trigonal Zr6CO (P-31c) by DFT (r2SCAN) → main component V_zz of the EFG tensor at Zr -10.1 ×10²¹ V/m², quadrupole asymmetry parameter for zirconium 0.28, Zr quadrupolar coupling magnitude 43.0 MHz, Zr NQR frequency ν_NQR (highest line) 12.7 MHz, main component V_zz of the EFG tensor at C -0.25 ×10²¹ V/m², quadrupole asymmetry parameter for carbon 0.00
monoclinic In2K2Rb4O5 (C2/m) by hybrid DFT (HSE06) → calculated direct band gap 2.60 eV, calculated electronic band gap E_g with SOC included 2.56 eV
hexagonal Ga9Mn2Ba (P6/mmm) by DFT (r2SCAN) → first-neighbor distance r(Mn–Ga) 2.35 angstrom, first-neighbor distance r(Ba–Ga) 3.55 angstrom
tetragonal Sr4Sb2O (I4mm), -2% uniaxial strain along [001] by WC → calculated direct band gap 1.001 eV
orthorhombic Al2Se2S (Imm2) by r2SCAN and r2SCAN+rVV10 → optical permittivity ε_opt 5.08, ionic dielectric constant 2.69, n 2.25, birefringence Δn 0.047, R (below E_g) 0.149, α_e 16.4 Å³ per formula unit
monoclinic La2NaKBr8 (P2/m) by r2SCAN+rVV10 → volume 36 Å³ per atom
Pb8Ti7ReO24 (Pm-3m) by hybrid DFT (HSE06) → net magnetization 0.0 μB/atom
cubic Cu3Ni (Pm-3m) by anisotropic Eliashberg theory in r2SCAN → r2SCAN superconducting critical temperature from the anisotropic Eliashberg equations with any spin–orbit coupling (SOC) correction applied 0.0 K
spinel Cr2CoO4 by DFT (r2SCAN) → ΔH_f -2.1 eV atom⁻¹ [lab value: formation enthalpy -342.1 kcal/mol, or -2.119 eV/atom (298 K)]
tetragonal Bi2InZn2 (I4/mmm) by DFT-PBEsol → density of electronic states g(E) within roughly 0.2 eV on either side of the Fermi level 0.370 states/eV per atom, Hill shear modulus 10.92 GPa, Hill-averaged Young's modulus 30.01 GPa, stiffness matrix element C11 51.68 GPa, stiffness matrix element C12 35.95 GPa, stiffness matrix element C13 31.97 GPa
orthorhombic GaRh2Sc6 (Immm) by DFT (r2SCAN) → width of the hyperbolic region 0.00 eV, average interband ε₂ between 800 and 2500 nm 40
tetragonal Cu2ErSi2 (I4/mmm) by DFT (r2SCAN) → incompressibility 129 GPa
rhombohedral NiAsO3 (R3), start: HSE06 by G₀W₀@HSE06 → G0W0 quasiparticle band gap with an HSE06 starting point 4.01 eV, minimum spin-conserving direct band gap (HSE06+G0W0) 4.20 eV, splitting between majority- and minority-spin conduction band edges in HSE06-based G0W0 0.00 eV, VBM spin splitting (G0W0, HSE06 starting point) 0.00 eV
orthorhombic BiZnMg3CsAs2 (Pmm2) by PET-OMat-S (machine-learned potential) → lowest zone-centre optic mode frequency (negative when imaginary) 26.64 1/cm
tetragonal ZrSiTe (P4/nmm) by r2SCAN+rVV10 → second-order elastic constant C11 191 GPa, second-order elastic constant C12 37.5 GPa, second-order elastic constant C13 31.1 GPa, second-order elastic constant C33 36.3 GPa, second-order elastic constant C44 35.0 GPa, second-order elastic constant C66 86.0 GPa
monoclinic BiSr2SbO6 (C2/m) by DFT (r2SCAN) → shear modulus 47.9 GPa, E-modulus 128 GPa, Poisson ratio 0.34, calculated density 6.77 g/cm³, hydrostatic bulk modulus 134 GPa, universal anisotropy index A^U 2.0